* ThBC [P4122]: r2SCAN lowest optical vibration at Γ 31 cm⁻¹, highest vibration at Γ, without the longitudinal shift 1216 cm⁻¹